First-principles data

NbNi2Te3 (P21/m) was studied in r2SCAN+rVV10, where its layer exfoliation energy equals 23.2 meV Å⁻², its exfoliation energy equals 77 meV per atom, its monolayer DOS at E$_{F}$ equals 0.36 per eV per atom, its monolayer WF equals 4.75 eV and its out-of-plane distance between a layer's outermost nuclei equals 3.88 angstrom.
MgIn$_{2}$Te$_{4}$ (R$\bar{3}$m, #166) was studied in r2SCAN+rVV10, where its layer exfoliation energy equals 18.6 meV Å⁻² and its exfoliation energy without dispersion correction equals 3.85 meV Å⁻².